Computed values

formula  symmetry  method  remark  result
Fe6Mn6EuB6  R-3m  PBE+U  another spin order may be lower  net magnetic moment 13.41 μB/formula unit
Ir4Se3Br6  P1  r2SCAN+D4  -  magnetic moment 0.00 μB/formula unit